Simulation summary

Crystal  Space group  System  Functional  Remark  Result
double perovskite Sr₂InTaO₆  -  point defect Ta_In, optimal growth conditions for forming the defect  r2SCAN with HSE06 band edges  further charges may be stable  ΔEf(q = +2) with the Fermi energy at the VBM -6.91 eV; ΔEf(q = +1) with the Fermi energy at the VBM -2.11 eV; ΔEf(q = 0) with the Fermi energy at the VBM 2.83 eV; ΔEf(q = -1) with the Fermi energy at the VBM 7.98 eV
CdGeO3 perovskite  Pnma  at 600 K  r2SCAN meta-GGA  -  median phonon mean free path for heat conduction 22 nm; median speed of heat-carrying phonons 3.3 km s⁻¹; median phonon scattering time for heat-carrying modes 5.3 ps